DFT results

compound	symmetry	theory	result
Zn2SSe	Pmc21	Stillinger-Weber (force field)	cell volume 171.7 Å³; number of formula units Z 2; volume per atom 21.47 Å³
K2Cu2SeTe	P4mm	PBEsol	cell volume 145.4 Å³; number of atoms in the cell 6